Computed values

[HSE06+D3(BJ)] Ti2Zr2Se7S (space group Cm): unit cell volume = 521.4 Å³, number of formula units Z = 2, volume per atom = 21.73 Å³
[r²SCAN] ZnAg2SiO4 (space group Pc): volume of the unit cell (Z = 2) = 207.8 Å³
[r²SCAN] MgPt2Zn3 (space group Cmmm): cell volume V (12 atoms) = 193.4 Å³
[r²SCAN] V2WZr (space group Fm-3m): volume of the conventional unit cell = 254.6 Å³, number of atoms in the cell = 16
[GGA-PBE] SnHfO4 (space group P2/c): cell volume V (12 atoms) = 171.2 Å³, volume per atom = 14.27 Å³
[PET-MAD-S 1.6 (machine-learned potential)] TiTaNbHf2C5 (space group Imm2): conventional cell volume (Z = 2) = 229.0 Å³
[r²SCAN] Ca2ZrO4 (space group I4/mmm): unit-cell volume = 202.0 Å³, number of atoms in the cell = 14
[HSE06] K2Ba2GaBO6 (space group Cm): cell volume (24 atoms) = 412.6 Å³, volume per atom = 17.19 Å³
[r²SCAN] Pt5FeMg2 (space group Pbam): volume of the conventional unit cell (16 atoms) = 239.4 Å³
[r²SCAN] Au2Y7Te2 (space group Imm2): unit cell volume = 621.3 Å³, number of formula units Z = 2
[r²SCAN+rVV10] AlYTe2 (space group Pm): unit-cell volume (Z = 1) = 105.8 Å³, volume per atom = 26.46 Å³
[GGA-PBEsol] SnMgCa2BaSiO8 (space group P3): unit cell volume (Z = 1) = 186.8 Å³, volume per atom = 13.34 Å³